DFT-r2SCAN predicts that AlMg2Ba (Cmcm, orthorhombic) has a Ba 5d partial density of states at the Fermi level per eV per Ba atom of 0.96 and an Al 3p partial density of states at the Fermi level per eV per Al atom of 0.85.
DFT-PBEsol predicts that PdRhHf4 (Cmmm, orthorhombic) has a mean density of states in a window of roughly ±0.2 eV centred on E_F of 0.624 states/eV per atom.
DFT-HSE06 predicts that HgMo3Te2Se4 (P-6m2) has a calculated band-gap energy of 1.05 eV.
r²SCAN+rVV10 gives amorphous Zn0.56Ga0.29Zr0.15O1.29 (remark: a learned potential made the glass; this method failed its lab check; its conductivities tend to be low) a thermal conductivity at 100 K from Allen-Feldman theory of 0.485 W/(m K), a thermal conductivity at 150 K from Allen-Feldman theory of 0.640 W/(m K), a thermal conductivity at 200 K from Allen-Feldman theory of 0.744 W/(m K), a thermal conductivity at 250 K from Allen-Feldman theory of 0.815 W/(m K), a thermal conductivity at 400 K from Allen-Feldman theory of 0.925 W/(m K) and a thermal conductivity at 500 K from Allen-Feldman theory of 0.958 W/(m K).